First-principles data

| Crystal | Symmetry | Theory | Result |
|---|---|---|---|
| ZrW2MoN2 | P4mm | PET-MAD-S 1.6 (machine-learned potential) | unit cell volume 77.05 Å³; number of atoms in the cell 6 |
| chalcopyrite MgSiAs2 | - | GGA-PBE | unit cell volume 384.5 Å³; number of formula units Z 4 |
| Lu2Co3Ru | R-3m, No. 166 | r2SCAN meta-GGA | unit cell volume (hexagonal axes, 18 atoms) 278.1 Å³ |
| AgMoO2(AsO4) | P212121 | r2SCAN meta-GGA | unit cell volume (Z = 4) 492.8 Å³ |
| Zr3N2 | R3m | r2SCAN meta-GGA | unit cell volume (hexagonal axes) 218.8 Å³; number of atoms in the cell 15 |
| MoPt2 | Immm, No. 71 | EAM (force field) | unit cell volume (6 atoms) 92.40 Å³ |
| orthorhombic LaScO3 | Pnma | r²SCAN+rVV10 | unit cell volume (20 atoms) 264.0 Å³; volume per atom 13.20 Å³ |
| Co3NiCu4 | C2, No. 5 | GGA-PBEsol | unit cell volume (16 atoms) 173.5 Å³ |
| Li2MnAs2O7 | C2/c, No. 15 | PBE+U | unit cell volume (Z = 4) 710.9 Å³ |
| Si4O5(BO3)2 | P1, No. 1 | r²SCAN+rVV10 | unit cell volume (Z = 1) 212.5 Å³; volume per atom 12.50 Å³ |
| L10 AuAg | P4/mmm | MACE-MPA-0 (machine-learned potential) | unit cell volume 35.94 Å³; number of atoms in the cell 2 |
| ZrCuZn2 | F-43m, No. 216 | vdW-DF3-opt1 | unit cell volume 238.8 Å³; number of atoms in the cell 16; volume per atom 14.92 Å³ |
| apatite-type Ba5Os3O15Cl | - | r2SCAN meta-GGA | unit cell volume 816.0 Å³; number of atoms in the cell 48 |
| BaCuF6 | R-3m, No. 166 | r2SCAN meta-GGA | unit cell volume (hexagonal axes, Z = 3) 331.4 Å³; volume per atom 13.81 Å³ |
| CuS2 | P-3, No. 147 | r2SCAN meta-GGA | unit cell volume (Z = 6) 324.5 Å³; volume per atom 18.03 Å³ |
| LiZnN | F-43m | DFT-LDA | unit cell volume (Z = 4) 110.3 Å³ |
| K2PtH2 | Fddd, No. 70 | r2SCAN meta-GGA | unit cell volume (40 atoms) 804.8 Å³ |
| PbTiCl6 | R3 | rev-vdW-DF2 | unit cell volume (hexagonal axes, Z = 3) 659.8 Å³ |
| LuPdCuCd | F-43m, No. 216 | r2SCAN meta-GGA | unit cell volume (Z = 4) 285.6 Å³ |
| Sr2Pd2Bi3 | C2/m, No. 12 | PET-MAD-S 1.6 (machine-learned potential) | unit cell volume 387.7 Å³; number of formula units Z 2; volume per atom 27.70 Å³ |
| Li2RhO2F | P-3m1 | r²SCAN+D3(BJ) | unit cell volume (Z = 1) 53.57 Å³ |
| Cd2Hg2S3Se | Pm, No. 6 | SevenNet-l3i5 (machine-learned potential) | unit cell volume (8 atoms) 220.6 Å³ |
| PtPdGeSi | P2_1/m, No. 11 | optB88-vdW | unit cell volume 131.5 Å³; number of atoms in the cell 8 |
| Cd2OS | I-42d, No. 122 | HSE06 hybrid DFT | unit cell volume (16 atoms) 325.1 Å³ |
| BaSrTiSnO6 | Pmm2, No. 25 | DFT-LDA | unit cell volume (10 atoms) 126.2 Å³; volume per atom 12.62 Å³ |
| BaPd2Au | R-3m, No. 166 | PET-OMAD-S (machine-learned potential) | unit cell volume (hexagonal axes, 12 atoms) 288.1 Å³ |
| Ca6Mg3Ag2Au | Cmmm, No. 65 | r2SCAN meta-GGA | unit cell volume (Z = 2) 664.3 Å³ |
| 1T-TiSe2 | - | revPBE+D3 | unit cell volume 59.13 Å³; number of atoms in the cell 3; volume per atom 19.71 Å³ |
| Ba2Rh | P-3m1, No. 164 | r2SCAN meta-GGA | unit cell volume 385.4 Å³; number of atoms in the cell 9 |
| Cu2TiSi4O12 | C2/m, No. 12 | r²SCAN+U+rVV10 | unit cell volume (Z = 2) 451.1 Å³ |
| MoN | P-62m, No. 189 | MACE-MPA-0 (machine-learned potential) | unit cell volume (Z = 3) 65.31 Å³; volume per atom 10.89 Å³ |
| Hg3Cd8HfSe12 | P1, No. 1 | r²SCAN+rVV10 | unit cell volume 686.6 Å³; number of atoms in the cell 24 |